Computed values

According to PET-OMAD-S (machine-learned potential), VNb2CN2 [P3m1] has a cell volume of 60.18 Å³ and a number of atoms in the cell of 6. At the PET-OMat-S (machine-learned potential) level, SnC₆ [P6/mmm] (remark: doubtful: it relaxed to a cell whose proportions differ from the given one's by over 8%) shows a cell volume (7 atoms) of 129.0 Å³. At the PBE level, TbNi₂Sb₂ [P4/nmm] shows a cell volume of 195.0 Å³ and a number of atoms in the cell of 10. According to rigid-ion Morse (force field), SnO₂ [P1] has a cell volume of 383.4 Å³ and a number of atoms in the cell of 12. At the PBEsol level, ZrTaSi₂ [Immm] shows a cell volume of 131.6 Å³, a number of atoms in the cell of 8 and a volume per atom of 16.45 Å³. According to r²SCAN, Al₂Ti₆N₉H₂ [P3̄m1] has a cell volume of 180.7 Å³ and a number of atoms in the cell of 19. According to PBEsol, MgPbSn4Se5S [Pm] has a cell volume (12 atoms) of 306.8 Å³. According to SCAN, VCo [Pm3̄m] has a cell volume of 24.15 Å³, a number of formula units Z of 1 and a volume per atom of 12.08 Å³.